Calculated properties

When a N-site vacancy (VN) in SrMg3TiN4 (#88) (site 16f at 0.08 0.08 0.69) is calculated with DD-RSH-CAM, the transition level above valence band (0/-1) is 3.43 eV and the transition level below conduction band (0/-1) is 0.64 eV.
We ran r2SCAN+rVV10 with HSE06 band edges on P-site C (CP) in CdIn4P4Se (#160) (site 3a at 0 0 0.25) and found that its transition level above valence band (0/-1) is 0.06 eV and its transition level below conduction band (0/-1) is 1.19 eV.
When Sn-site Al (AlSn) in chalcopyrite BeSnP2 is calculated with hybrid DFT (HSE06), the transition level above valence band (0/-1) is 0.04 eV and the transition level below conduction band (0/-1) is 1.60 eV.
We ran DD-RSH-CAM on W on Nb's site in AgNb(PO4)2 (C2/m) and found that its transition level above valence band (+1/0) is 2.22 eV, its transition level below conduction band (+1/0) is 2.75 eV, its transition level above valence band (0/-1) is 3.67 eV and its transition level below conduction band (0/-1) is 1.30 eV.
When In-site Mn (MnIn) in CdInSbTe (#160) is calculated with r2SCAN+rVV10 with HSE06 band edges, the transition level above valence band (0/-1) is 0.15 eV and the transition level below conduction band (0/-1) is 0.67 eV.
We ran DD-RSH-CAM on S-site N (NS) in Cu2InAlS4 (#121) (remark: further charges may be stable) and found that its transition level above valence band (0/-1) is 1.52 eV and its transition level below conduction band (0/-1) is 0.89 eV.
We ran r2SCAN with HSE06 band edges on an O-site vacancy (VO) in cuspidine-type Pr4Ga2O9 (site 4e at 0.42 0.0 0.11) (remark: further charges may be stable; 4f levels left out) and found that its transition level above valence band (+2/+1) is 3.46 eV, its transition level below conduction band (+2/+1) is 1.69 eV, its transition level above valence band (+1/0) is 4.43 eV and its transition level below conduction band (+1/0) is 0.72 eV.
We ran hybrid DFT (HSE06) on a S-site vacancy (VS) in MgCd4S5 (#160) (site 3a at 0 0 0.15) and found that its transition level above valence band (+2/0) is 1.28 eV and its transition level below conduction band (+2/0) is 1.10 eV.
When a Zn antisite on the S site (ZnS) in Mg3ZnS4 (#215) is calculated with hybrid DFT (HSE06) (remark: further charges may be stable), the transition level above valence band (0/-1) is 3.84 eV and the transition level below conduction band (0/-1) is 0.26 eV.
We ran DFT (r2SCAN) on the complex formed by Be-site Li and an O-site vacancy (LiBe–VO) in wurtzite beryllium oxide (#186) and found that its transition level above valence band (+1/0) is 3.71 eV and its transition level above valence band (0/-1) is 4.23 eV.
We ran DFT (r2SCAN) on interstitial H next to interstitial O in α-Al2O3 (R-3c) (remark: the host may rearrange around H_i–O_i(-3)) and found that its transition level above valence band (-1/-3) is 5.69 eV.
When Sb on Ge's site in Mg2GeO4 (Pnma) is calculated with hybrid DFT (HSE06), the transition level above valence band (+1/0) is 3.62 eV, the transition level below conduction band (+1/0) is 1.85 eV, the transition level above valence band (0/-1) is 4.35 eV and the transition level below conduction band (0/-1) is 1.12 eV.
When O-site C (CO) in terbium phosphate (#141) is calculated with hybrid DFT (HSE06) (remark: further charges may be stable; 4f levels left out), the transition level above valence band (+4/+2) is 1.44 eV, the transition level below conduction band (+4/+2) is 6.44 eV, the transition level above valence band (+2/+1) is 1.90 eV, the transition level below conduction band (+2/+1) is 5.98 eV, the transition level above valence band (+1/0) is 2.49 eV and the transition level below conduction band (+1/0) is 5.39 eV.
We ran r2SCAN with HSE06 band edges on O-site C (CO) in brookite titanium dioxide (#61) (site 8c at 0.18 0.51 0.35) (remark: further charges may be stable) and found that its transition level above valence band (+4/-2) is 2.91 eV and its transition level below conduction band (+4/-2) is 0.96 eV.
When Zn-site Ni (NiZn) in Zn3Te2Se (#9) (site 4a at 0.0 0.24 0.52) is calculated with hybrid DFT (HSE06), the transition level above valence band (0/-1) is 1.24 eV and the transition level below conduction band (0/-1) is 0.98 eV.
When Se-site N (NSe) in Cd5SeS4 (#160) is calculated with hybrid DFT (HSE06) (remark: further charges may be stable), the transition level above valence band (0/-1) is 0.44 eV and the transition level below conduction band (0/-1) is 1.28 eV.
When Zr-site Mn (MnZr) in Ba2ZrTiO6 (#225) is calculated with r2SCAN with HSE06 band edges (remark: further charges may be stable), the transition level above valence band (-1/-2) is 2.34 eV and the transition level below conduction band (-1/-2) is 1.53 eV.
When Ba-site K (KBa) in BaGa(BO3)F2 (#176) is calculated with r2SCAN with HSE06 band edges (remark: further charges may be stable), the transition level above valence band (0/-1) is 1.54 eV and the transition level below conduction band (0/-1) is 5.67 eV.
When Si-site Nb (NbSi) in CdSiAsP (#9) is calculated with hybrid DFT (HSE06), the transition level above valence band (+1/0) is 0.48 eV, the transition level below conduction band (+1/0) is 1.34 eV, the transition level above valence band (0/-1) is 1.32 eV and the transition level below conduction band (0/-1) is 0.50 eV.
We ran DFT (r2SCAN) on the complex formed by Si-site B and Si-site Sc (BSi–ScSi) in 4H-silicon carbide and found that its transition level above valence band (0/-1) is 0.27 eV and its transition level above valence band (-1/-2) is 1.16 eV.
We ran r2SCAN+rVV10 with HSE06 band edges on Br-site O (OBr) in LaSbS2Br2 (#14) (site 4e at 0.34 0.18 0.66) and found that its transition level above valence band (+1/-1) is 0.61 eV and its transition level below conduction band (+1/-1) is 2.38 eV.
When the complex formed by O-site N and a Zn-site vacancy (NO–VZn) in wurtzite zinc oxide (#186) is calculated with DFT (r2SCAN) (remark: N_O–v_Zn(+3) can rearrange into a lower defect; N_O–v_Zn can rearrange into a lower defect), the transition level above valence band (+3/+1) is 0.17 eV.
We ran r2SCAN+rVV10 with HSE06 band edges on Ba vacancy in Ba2GaGeN (P21/m) (site 2e at 0.19 0.25 0.38) and found that its transition level above valence band (0/-1) is 0.01 eV, its transition level below conduction band (0/-1) is 0.38 eV, its transition level above valence band (-1/-2) is 0.02 eV and its transition level below conduction band (-1/-2) is 0.36 eV.
We ran DD-RSH-CAM on interstitial Cl in RbCdCl3 (Pnma) and found that its transition level above valence band (+1/0) is 3.11 eV, its transition level below conduction band (+1/0) is 3.95 eV, its transition level above valence band (0/-1) is 3.13 eV and its transition level below conduction band (0/-1) is 3.92 eV.
We ran hybrid DFT (HSE06) on Ga-site Si (SiGa) in AgZn2GaO4 (#121) (remark: further charges may be stable) and found that its transition level above valence band (+1/0) is 1.62 eV and its transition level below conduction band (+1/0) is 0.03 eV.
When an As-site vacancy (VAs) in BaGa2As2 (#14) (site 4e at 0.29 0.11 0.97) is calculated with r2SCAN+rVV10 with HSE06 band edges, the transition level above valence band (-1/-3) is 1.43 eV and the transition level below conduction band (-1/-3) is 0.30 eV.
When a Sb-site vacancy (VSb) in K3Au3Sb2 (#166) is calculated with DD-RSH-CAM, the transition level above valence band (+1/0) is 1.56 eV and the transition level below conduction band (+1/0) is 0.01 eV.
When Mg-site Li (LiMg) in MgZnSeS (#156) is calculated with r2SCAN with HSE06 band edges (remark: further charges may be stable), the transition level above valence band (0/-1) is 0.86 eV and the transition level below conduction band (0/-1) is 2.00 eV.
When N vacancy in Ba4B2ON4 (Cmce) is calculated with DD-RSH-CAM (remark: further charges may be stable), the transition level above valence band (-2/-3) is 4.84 eV and the transition level below conduction band (-2/-3) is 0.06 eV.
When an O self-interstitial (O_{i}) in Y3AlO6 (#36) is calculated with r2SCAN with HSE06 band edges, the transition level above valence band (+2/+1) is 0.58 eV, the transition level below conduction band (+2/+1) is 5.49 eV, the transition level above valence band (+1/0) is 0.94 eV, the transition level below conduction band (+1/0) is 5.13 eV, the transition level above valence band (0/-2) is 2.39 eV and the transition level below conduction band (0/-2) is 3.69 eV.
When interstitial H (H_{i}) in lanthanum selenite (#62) is calculated with r2SCAN with HSE06 band edges, the transition level above valence band (+1/-1) is 3.15 eV and the transition level below conduction band (+1/-1) is 1.90 eV.
When Te vacancy in SrCa3Te4 (Cmmm) (site 4i at 0 0.25 0) is calculated with hybrid DFT (HSE06) (remark: further charges may be stable), the transition level above valence band (+2/+1) is 1.19 eV, the transition level below conduction band (+2/+1) is 1.12 eV, the transition level above valence band (+1/0) is 1.96 eV and the transition level below conduction band (+1/0) is 0.35 eV.